Computed values

| compound | space group | theory | remark | result |
|---|---|---|---|---|
| GaFe₅Ti₄ | No. 123 | HSE12 | - | DOS within ~0.2 eV of EF 0.153 states/eV per atom |
| AlAsO₄(01-12) with a RuAl(110) overlayer | - | r2SCAN+rVV10 | this method failed a lab check: work of separation | interface separation energy 1.69 J m-2 |